Calculated properties

AlNbxTa1−xO4 (x = 0.9) (No. 12), statistically disordered mixed crystal by HSE06 -> energy gap to the conduction band edge at the zone-boundary point k = (0, 0, 0.5) 5.14 eV, E_c(k ≈ (0.83, 0, −0.17)) − E_VBM 5.23 eV, E_c(k ≈ (0.03, 0.43, 0.48)) − E_VBM 5.46 eV, E_c(k ≈ (0.11, 0.42, −0.3)) − E_VBM 5.48 eV
Cu1.083Ag1.917PSe4 (No. 31), statistically disordered mixed crystal by HSE06 -> E_c(k ≈ (0, 0, 0.37)) − E_VBM 1.65 eV